Simulation summary

According to DFT (r2SCAN), La3Au3Al [C2/m, No. 12] has a cell volume of 730.0 Å³ and a number of formula units Z of 4.
According to hybrid DFT (HSE06), RbLiSb2O6 [P-31m] has a cell volume of 160.6 Å³ and a number of formula units Z of 1.
At the DFT-LDA level, graphite (C) [P6_3/mmc, No. 194] shows a cell volume (4 atoms) of 33.39 Å³.
According to DFT (PBEsol), Li7TaO6 [R3, No. 146] has a cell volume (hexagonal axes) of 382.5 Å³, a number of atoms in the cell of 42 and a volume per atom of 9.107 Å³.
At the DFT (PBEsol) level, BaBe13 [Fm-3c, No. 226] shows a cell volume (112 atoms) of 1169 Å³.
At the DFT (r2SCAN) level, MgIrGa4 [C2/m, No. 12] shows a cell volume (24 atoms) of 407.3 Å³ and a volume per atom of 16.97 Å³.
At the GFN1-xTB (tight binding) level, Al3PAs2 [I-4m2] shows a cell volume of 258.3 Å³ and a number of formula units Z of 2.
According to revPBE, spinel MgAl2S4 has a cell volume of 1095 Å³ and a number of formula units Z of 8.
According to MS2, Sn2Ge5Si [P3m1, No. 156] has a cell volume (8 atoms) of 203.5 Å³ and a volume per atom of 25.44 Å³.
At the DFT (r2SCAN) level, FeTe5 [C2/m] (remark: doubtful) shows a cell volume (24 atoms) of 746.6 Å³ and a volume per atom of 31.11 Å³.
According to DFT (r2SCAN), La11ScZn12Si12 [R32, No. 155] has a cell volume (hexagonal axes, 108 atoms) of 2393 Å³ and a volume per atom of 22.16 Å³.
According to rev-vdW-DF2, Hf3GeO8 [Pmmm] has a cell volume (Z = 1) of 141.4 Å³.
According to r2SCAN+U, CuIn2TiO6 [P1, No. 1] has a cell volume of 114.7 Å³, a number of atoms in the cell of 10 and a volume per atom of 11.47 Å³.
At the hybrid DFT (HSE06) level, Ca2CoZnO2S2 [P3m1, No. 156] shows a cell volume of 138.9 Å³, a number of formula units Z of 1 and a volume per atom of 17.36 Å³.
According to r2SCAN+U, MgCdCr4O8 [F-43m, No. 216] has a cell volume of 612.6 Å³ and a number of atoms in the cell of 56.
At the hybrid DFT (HSE06) level, MgCuF4 [P21/c] shows a cell volume (12 atoms) of 135.5 Å³.
At the MACE-MPA-0 (machine-learned potential) level, Ga2BAs3 [Cmc21] shows a cell volume of 483.2 Å³ and a number of atoms in the cell of 24.
At the rVV10 level, C5H4N2Se2 [P2_1/m, No. 11] shows a cell volume of 312.8 Å³ and a number of formula units Z of 2.
At the DFT (r2SCAN) level, HfNi2ZnSb2 [I-42d, No. 122] shows a cell volume of 433.2 Å³ and a number of atoms in the cell of 24.
According to BLYP, rutile SnO2 has a cell volume (Z = 2) of 78.08 Å³.
According to r2SCAN+U, LiMn3O6 [P21/m] has a cell volume of 193.2 Å³ and a number of atoms in the cell of 20.
According to HSE12s, SrCa2Zn [P4/mmm, No. 123] has a cell volume of 150.6 Å³ and a number of formula units Z of 1.
According to PBE+D3, Cd2ZnS3 [P3m1, No. 156] has a cell volume (Z = 1) of 139.3 Å³.
At the DFT-LDA level, Rh3Cd2In [P4/mmm] shows a cell volume of 94.09 Å³ and a number of formula units Z of 1.